Simulation summary

Within r2SCAN+rVV10, Os<sub>2</sub>OBr<sub>8</sub> (C2/m, No. 12) is found to have a hole eff. mass (8° from ab-plane normal) of 0.78 mₑ, a m<sub>h</sub>* (∥ b) of 2.2 mₑ and a m<sub>h</sub> at 8° to [100] of 3.5 mₑ.
Ti<sub>3</sub>C<sub>2</sub>N (Immm, No. 71) was studied in r2SCAN, where its 3d-projected electron count per Ti site in the occupied bands equals 2.6, its titanium 3d band centre (filled states only, Fermi level at zero) equals -3.79 eV, its 2p-projected electron count per C site in the occupied bands equals 3.4, its carbon 2p band centre (filled states only, Fermi level at zero) equals -3.62 eV, its 2p-projected electron count per N site in the occupied bands equals 4.2 and its nitrogen 2p band centre (filled states only, Fermi level at zero) equals -4.94 eV.
Within r2SCAN, Zr<sub>6</sub>O (P-31m, No. 162) is found to have an electron-phonon coupling parameter λ<sub>ep</sub> of 0.40, a share of the total EPC constant due to the three lowest-frequency phonon branches of 27 %, a SC transition temperature (Tc) of 0.30 K, a T<sub>c</sub> (anisotropic) of 0.32 K, a superconducting transition temperature from the McMillan formula of 0.35 K and a superconducting transition temperature from the Allen–Dynes formula of 0.35 K.
Sc4RuZnGa2 (R-3m) was studied in r2SCAN, where its plasma frequency equals 2.94 eV, its v<sub>F</sub>,rms equals 3.65 ×10⁵ m/s, its figure of merit ρ<sub>0λ</sub> equals 22.3 ×10⁻¹⁶ Ω m², its min. plasma freq. equals 2.85 eV, its highest plasma frequency ω<sub>p</sub> in any direction equals 2.98 eV and its ρλ product along the best axis equals 21.7 ×10⁻¹⁶ Ω m².
Within r2SCAN + spin-orbit coupling, n-type conduction in orthorhombic CuS (Cmcm, No. 63) (remark: The undoped crystal's own electrons and holes change the coefficient by 10 μV/K or more up to 10²¹ per cm³ at 300 K, up to 10²¹ at 600 K and up to 10²¹ at 900 K, and the second set's often at heavier doping and lower temperature too. Those values, of which some even have their sign reversed, hang on the overlap, and on giving electrons and holes the same relaxation time. r2SCAN can close a real gap. HSE06 gives these bands no gap) is found to have a 300 K Seebeck coefficient when doped to 1e+18 carriers per cubic centimeter of 8 μV K⁻¹, a 300 K Seebeck coefficient when doped to 1e+19 carriers per cubic centimeter of 8 μV K⁻¹, a 300 K Seebeck coefficient when doped to 1e+20 carriers per cubic centimeter of 8 μV K⁻¹ and a 300 K Seebeck coefficient when doped to 1e+21 carriers per cubic centimeter of 9 μV K⁻¹.
Within r2SCAN, Ni<sub>3</sub>Ir<sub>3</sub>Ga<sub>2</sub> (Pmmm, No. 47) is found to have a ΔH<sub>f</sub> of -0.20 eV per atom.
La<sub>3</sub>GdCu<sub>2</sub>O<sub>8</sub> (P4mm, No. 99) was studied in r2SCAN+U, where its calculated energy band gap equals 0.70 eV.
Within r2SCAN+U, K<sub>2</sub>Co(SeO<sub>3</sub>)<sub>2</sub> (C2/m, No. 12) is found to have an energy above the ground-state hull of 0.0 meV atom⁻¹ and a mass density of 3.98 g/cm3.
Within PBEsol, Ti<sub>4</sub>SnC<sub>2</sub>P (P-6m2, No. 187) is found to have a bulk modulus of 169 GPa.
La<sub>2</sub>Zn<sub>7</sub>Ga (P-4m2, No. 115) was studied in r2SCAN, where its absorptive part of the interband relative permittivity at 3 eV equals 9.7 and its absorptive part of the interband relative permittivity at 5 eV equals 8.4.
Within SCAN+rVV10, Cs<sub>2</sub>GeClBr<sub>3</sub> (Immm, No. 71) (-2% biaxial strain parallel to (001)) is found to have a harmonic mean of the directional hole effective masses of 0.136 mₑ, an E<sub>strained</sub> − E<sub>unstrained</sub> of 5.103 meV atom⁻¹ and a direction-averaged in-plane stress σ<sub>ip</sub> (positive for tension) of -1.153 GPa.
Sr4Al6O12S (I-43m) was studied in r2SCAN shifted to the HSE06 gap, where its long-wavelength refractive index equals 1.64, its optical dielectric constant equals 2.68, its real part of the complex refractive index at 589 nm equals 1.66, its ν<sub>d</sub> equals 36, its optical absorption edge at 1 μm⁻¹ (direct transitions only) equals 4.49 eV and its calculated absorption onset relative to the band gap equals 0.04 eV.
Holes in Ba3P3N7 (P2/c) was studied in r2SCAN + spin-orbit coupling, where its 300 K Seebeck coefficient when doped to 1e+18 carriers per cubic centimeter equals 655 μV K⁻¹, its 300 K Seebeck coefficient when doped to 1e+19 carriers per cubic centimeter equals 457 μV K⁻¹, its 300 K Seebeck coefficient when doped to 1e+20 carriers per cubic centimeter equals 261 μV K⁻¹ and its 300 K Seebeck coefficient when doped to 1e+21 carriers per cubic centimeter equals 81 μV K⁻¹.
Ta5Mo4Rh (P4/mmm) was studied in r2SCAN, where its intensity reflection coefficient at 450 nm equals 51 %, its intensity reflection coefficient at 550 nm equals 56 %, its intensity reflection coefficient at 633 nm equals 61 % and its intensity reflection coefficient at 650 nm equals 61 %.
Within r2SCAN, CrNi<sub>6</sub>Sb (P4/mmm, No. 123) is found to have a logarithmic volume derivative of the magnetic moment of 1.45 and a K of 193 GPa.
Within r2SCAN, D024 TiNi<sub>3</sub> is found to have an elastic shear modulus of 108 GPa and a modulus of elasticity of 277 GPa.
BaSrRu<sub>2</sub>Si<sub>2</sub> (P4mm, No. 99) was studied in r2SCAN+rVV10, where its real part of the dielectric function at 633 nm equals 4.7 and its imaginary relative permittivity (2nk) at 633 nm equals 8.3.
NdMg (Pm-3m) was studied in r2SCAN, where its plasma frequency equals 3.44 eV, its v<sub>F</sub>,rms equals 3.49 ×10⁵ m/s and its figure of merit ρ<sub>0λ</sub> equals 16.0 ×10⁻¹⁶ Ω m².
Within r2SCAN + spin-orbit coupling, hole-type charge carriers in BaMg<sub>2</sub>FeH<sub>8</sub> (P-3m1, No. 164) (remark: The holes are so heavy that they may hop rather than move in bands, which the calculation assumes) is found to have a maximum power factor divided by relaxation time at 300 K of 17 ×10¹⁰ W/(m K² s), a maximum power factor divided by relaxation time at 600 K of 20 ×10¹⁰ W/(m K² s) and a maximum power factor divided by relaxation time at 900 K of 20 ×10¹⁰ W/(m K² s).
Nitrogen-site carbon (C<sub>N</sub>) in In<sub>2</sub>AlN<sub>3</sub> (Cmc2<sub>1</sub>, No. 36) (Wyckoff site 8b, x = 0.15, y = 0.18, z = 0.6, at equilibrium with the host's decomposition phases) was studied in r2SCAN with HSE06 band edges, where its formation energy (charge +2, Fermi level at VBM) equals 2.94 eV, its formation energy (charge 0, Fermi level at VBM) equals 3.58 eV and its formation energy (charge -1, Fermi level at VBM) equals 4.81 eV.
Within Boltzmann equation in r2SCAN, ZnAl2GeN4 (Pmn21) (temperature: 300) is found to have an isotropic average of the lattice thermal conductivity at 300 K at the r2SCAN level of 72.6 W/(m·K), a κ<sub>lat</sub> along the lowest-conductivity axis (T = 300 K, BTE, r²SCAN) of 65.63 W/(m·K), a lattice thermal conductivity anisotropy ratio κ<sub>max</sub>/κ<sub>min</sub> at 300 K (BTE, r2SCAN) of 1.17, a mean relative phonon linewidth at 300 K (BTE, r2SCAN) of 0.40 % and a relative coherence contribution to the lattice thermal conductivity at 300 K (BTE, r2SCAN) of 0.00 %.
The (001) surface of α-TeO2 (P41212) (ending in O over Te) was studied in r2SCAN, where its E<sub>surf</sub> equals 0.60 J/m^2.
ZrCoGa (P-62m, No. 189) was studied in r2SCAN, where its root-mean-square displacement of zirconium along the c axis at 298 K equals 0.064 Å, its rms displacement of Zr perpendicular to c at 298 K equals 0.072 Å, its root-mean-square displacement of cobalt along the c axis at 298 K equals 0.078 Å, its rms displacement of Co perpendicular to c at 298 K equals 0.069 Å, its root-mean-square displacement of gallium along the c axis at 298 K equals 0.082 Å and its rms displacement of Ga perpendicular to c at 298 K equals 0.072 Å.
Within r2SCAN, Zn<sub>2</sub>SnO<sub>4</sub>(100) surface (P4<sub>1</sub>22, No. 91) is found to have a surface ionization potential (IP) of 6.37 eV. Experimentally, Zn2SnO4 (Fd-3m) has a surface ionisation energy of 7.94 eV.